DFT results

r2SCAN run on BaPu(BO₃)₂ in R-3 finished: magnitude of m_s(Pu) with SOC = 3.40 μB, total spin magnetic moment with spin-orbit coupling = 3.84 μB per formula unit
r2SCAN run on Ga₄GeS₄ in Pa-3 finished: r2SCAN-BTE phonon thermal conductivity at 300 K, maximised over all directions = 8.79 W/(m K)